Li2InAlSe4 (I-4) / AM05 / computed bandgap energy 2.2 eV
monoclinic ZrO2 (P21/c), (Al_{Zr} + Y_{Zr}) complex / hybrid DFT (HSE06) (remark: the host may rearrange around Al_Zr–Y_Zr(0)) / metastable charge-state transition level (0/−) referenced to the VBM 1.82 eV / metastable charge-state transition level (0/−) under the CBM 3.39 eV
La6Sb2AsTe3 (P-1), neutral Te-on-Sb antisite, 36-atom cell / DFT (r2SCAN) / electronic density of states near the Fermi level (within about 0.4 eV) 0.471 states/eV per atom
tetragonal Ti4SnSb (I4mm) / DFT (r2SCAN) / maximum magnetic moment on an individual atom 0.68 Bohr magnetons / saturation magnetisation μ_0M_s 0.00 T / absolute value of the spin polarization at EF 0.00 % / E(lowest non-FM order) − E(FM) -5 meV per magnetic atom
tetragonal SrMoNiP2 (I-4m2) / PET-OMat-S (machine-learned potential) / ΔEf -0.8 eV per atom
rhombohedral Ti2Ru3As2 (R3m), V_{As} defect, 3a site, fractional coordinates 0, 0, 0.25, growth limit where the defect forms most readily / r2SCAN with HSE06 band edges (remark: further charges may be stable) / defect formation energy E^f for a mid-gap Fermi level 2.81 eV
tetragonal Cu2MnGeS4 (I-42m) / DFT (r2SCAN) / DOS effective mass md* of the conduction band 0.45 mₑ / electron effective density of states (Nc) at 300 K 7.5e+18 cm^-3 / spacing of the two lowest conduction bands in the spin channel of the CBM 0.84 eV / hole effective mass 1.6 mₑ / DOS effective mass m*_DOS (holes) 2.7 mₑ / valence-band effective DOS at 300 K 1.1e+20 cm^-3
monoclinic TaV2S3Se3 (Cm) / rev-vdW-DF2 / ΔEf -0.9 eV per atom